Computed values

r2SCAN gives a (01-11) slab of Nb3C2N [P-3m1, trigonal] a surface energy of 1.8 J/m².